Calculated properties

| formula | space group | system | method | remark | result |
|---|---|---|---|---|---|
| monoclinic HfO2 | P2_1/c | silicon atom occupying a hafnium lattice site next to a calcium atom occupying a hafnium lattice site (Si_Hf–Ca_Hf) | HSE06 | the host may rearrange around Ca_Hf–Si_Hf(0); the host may rearrange around Ca_Hf(0) | binding energy of the complex (Ca_Hf⁰ + Si_Hf⁰ -> (Ca_Hf-Si_Hf)⁰, energy released on pairing) 1.41 eV |
| wurtzite GaN | P63mc | B on Ga's site next to Ca on Ga's site | r2SCAN | - | binding energy of the complex (B_Ga⁰ + Ca_Ga⁰ -> (B_Ga-Ca_Ga)⁰, energy released on pairing) 0.78 eV; binding energy of the complex (B_Ga⁰ + Ca_Ga⁻¹ -> (B_Ga-Ca_Ga)⁻¹, energy released on pairing) 0.40 eV |
| 4H-SiC | P63mc | Ga on Si's site next to P on Si's site | HSE06 | - | binding energy of the complex (p-type limit, E_F = E_v, energy released on pairing) 0.29 eV; binding energy of the complex (E_F = E_v + E_g/2, energy released on pairing) 0.51 eV; binding energy of the complex (n-type limit, E_F = E_c, energy released on pairing) 0.51 eV; binding energy of the complex (neutral defects, energy released on pairing) 3.43 eV |